Computed values

At the HSE06+BSE level, chlorine monofluoride in P21/c, #14 shows a binding energy Eb of the lowest-energy direct exciton of 3.332 eV and a lowest optically allowed excitonic transition energy of 3.149 eV.
At the HSE06+BSE level, Na2ClBr in R-3m, #166 shows a binding energy Eb of the lowest-energy direct exciton of 0.710 eV, a lowest optically allowed excitonic transition energy of 4.759 eV and an index of refraction n at a wavelength of 589 nm accounting for electron-hole attraction of 1.840.
According to HSE06+BSE, Sc2HfO5 in Cmcm, #63 has a binding energy Eb of the lowest-energy direct exciton of 0.896 eV, a lowest optically allowed excitonic transition energy of 5.803 eV and an index of refraction n at a wavelength of 589 nm accounting for electron-hole attraction of 2.028.
According to HSE06+BSE, YNbO4 in P2/c has a binding energy Eb of the lowest-energy direct exciton of 1.081 eV, a lowest optically allowed excitonic transition energy of 4.873 eV and an index of refraction n at a wavelength of 589 nm accounting for electron-hole attraction of 2.232.
In the lab, unstrained KAgC2N2 (P-31c) shows a refractive index of 1.63 (at 589 nm, along c, 298 K). According to HSE06+BSE, KAgC2N2 in R-3m, #166 (-2% uniaxial deformation along [1-100]) has a binding energy Eb of the lowest-energy direct exciton of 1.617 eV, a lowest optically allowed excitonic transition energy of 3.089 eV and an index of refraction n at a wavelength of 589 nm accounting for electron-hole attraction of 1.818.
At the HSE06+BSE level, Mg3ZnO4 in R-3m, #166 (+0.8% uniaxial deformation along [1-100]) shows a binding energy Eb of the lowest-energy direct exciton of 0.571 eV and an index of refraction n at a wavelength of 589 nm accounting for electron-hole attraction of 1.902.